Calculated properties

Compound; Space group; Case; Method; Computed VBM–CBM gap [eV]
Zr₂GeSiO₈; I4̄, tetragonal; uniaxially strained by -3.6% along [001]; DFT-PBEsol; 4.05